{"formula": "NiMgO₃", "sg": "Pnma, no. 62", "xc": "r2SCAN+U", "nearest-neighbour bond length d(Ni–O) [Å]": 1.86, "nearest-neighbour bond length d(Mg–O) [Å]": 2.03}
{"formula": "AcCu₃Cs₂F₁₂", "sg": "R-3m, no. 166", "xc": "r²SCAN", "nearest-neighbour bond length d(Cu–F) [Å]": 1.88, "nearest-neighbour bond length d(Ac–F) [Å]": 2.54, "nearest-neighbour bond length d(Cs–F) [Å]": 2.84}
{"formula": "RhIrCuGe", "sg": "F-43m", "xc": "r²SCAN", "nearest-neighbour bond length d(Ir–Cu) [Å]": 2.58, "nearest-neighbour bond length d(Rh–Cu) [Å]": 2.58, "nearest-neighbour bond length d(Rh–Ge) [Å]": 2.58}
{"formula": "PtTiSi", "sg": "F-43m, no. 216", "xc": "r²SCAN", "nearest-neighbour bond length d(Pt–Si) [Å]": 2.54, "nearest-neighbour bond length d(Ti–Pt) [Å]": 2.54}